First-principles data

zinc-blende GaP [F-43m] (-0.8% biaxial strain in the (001) plane) was studied in GGA-PBEsol, where its theoretical direct gap Eg,dir equals 1.863 eV. In experiments on unstrained GaP (zincblende, F-43m), the smallest direct gap is 2.89 eV (0 K).